Computed values

With DFT-HSE06, we obtain for the point defect Ga_{Al} (11-fold site) in tetragonal MgPtAl5 in P4/mmm (1 in 20) (remark: doubtful: it includes the strain energy of another functional's geometry) a substitution energy of 0.16 eV. Calculations on orthorhombic Ra2La3Cu2AmO10 in Amm2 with r2SCAN+U yield a saturation magnetization of 0.17 T.